Computed values

Experiment gives Fe4N (E2_1 cubic, Pm-3m) a density of 7212 kg/m³, or 7.212 g/cm³. When tetrairon nitride (Fe4N) in #115 is calculated with r²SCAN, the calculated density is 7.09 g cm⁻³, the decomposition energy ΔEd (compound minus competing phases) is 182 meV atom⁻¹, the crystal binding energy relative to isolated atoms is 4.59 eV/atom and the N(EF) is 0.60 per eV per atom.
When CaY4AgAlBi in #69 is calculated with r²SCAN, the calculated density is 5.53 g cm⁻³, the crystal binding energy relative to isolated atoms is 3.92 eV/atom and the N(EF) is 0.698 per eV per atom.
We ran r²SCAN on MoCrAlB2 in Cmcm and found that its calculated density is 6.27 g cm⁻³, its crystal binding energy relative to isolated atoms is 5.43 eV/atom and its N(EF) is 0.242 per eV per atom.
When the vanadium nickel hydride V2NiH6 in #8 (spin polarisation off) is calculated with r²SCAN, the calculated density is 5.01 g cm⁻³, the crystal binding energy relative to isolated atoms is 3.20 eV/atom and the N(EF) is 0.509 per eV per atom.